## PaHTeBr in R3m
r2SCAN+rVV10 results
zz component of the H electric-field-gradient tensor in its principal axis system: -0.44 ×10²¹ V/m²
EFG asymmetry parameter η at the H site: 0.00
magnitude of e²qQ/h at the H site: 0.030 MHz
highest nuclear quadrupole resonance frequency of hydrogen: 0.023 MHz
zz component of the Te electric-field-gradient tensor in its principal axis system: 2.05 ×10²¹ V/m²
EFG asymmetry parameter η at the Te site: 0.00